Formula & Method & Remark & Cahill-Pohl minimum thermal conductivity at 300 K [W/(m K)] & Cahill-Pohl minimum thermal conductivity at high temperature [W/(m K)] & Longitudinal speed of sound [km/s] & Transverse speed of sound [km/s] \\
\hline
non-crystalline silver-tellurium (11 at.% Ag and 89 at.% Te) & r2SCAN+rVV10 & a learned potential made the glass; its conductivities tend to be high & 0.26 & 0.26 & 2.38 & 1.24 \\
InZnGeOx glass (In:Zn:Ge = 75:13:12) & r2SCAN+rVV10 & a learned potential made the glass & 0.88 & 0.97 & 4.84 & 2.43 \\
non-crystalline Zr26.1La11.2O50.2N12.5 & r2SCAN+rVV10 & a learned potential made the glass & 0.93 & 1.0 & 5.42 & 2.78 \\
non-crystalline germanium-silicon-arsenic-selenium (19 at.% Ge, 11 at.% Si, 29 at.% As and 41 at.% Se) & r2SCAN+rVV10 & a learned potential made the glass; its conductivities tend to be high & 0.34 & 0.35 & 2.72 & 1.52 \\
non-crystalline Ta20.9Hf5.1Ti3.9O70.1 & r2SCAN+rVV10 & a learned potential made the glass & 0.79 & 0.85 & 4.06 & 2.28 \\
non-crystalline Si20Mg7.3P7.3O65.5 & r2SCAN+rVV10 & a learned potential made the glass & 1.1 & 1.2 & 5.69 & 3.35 \\
non-crystalline Bi20.3Nb14.1O65.6 & r2SCAN+rVV10 & a learned potential made the glass & 0.61 & 0.64 & 3.38 & 1.86 \\
non-crystalline gallium-arsenic-tellurium (6 at.% Ga, 36 at.% As and 58 at.% Te) & r2SCAN+rVV10 & a learned potential made the glass; its conductivities tend to be high & 0.26 & 0.26 & 2.30 & 1.24 \\
non-crystalline La17.9Al10.7Hf9.5O61.9 & r2SCAN+rVV10 & a learned potential made the glass & 0.82 & 0.90 & 4.73 & 2.44 \\
amorphous Si51Ca49 oxynitride with 39% N & r2SCAN+rVV10 & a learned potential made the glass & 1.2 & 1.4 & 6.80 & 3.76 \\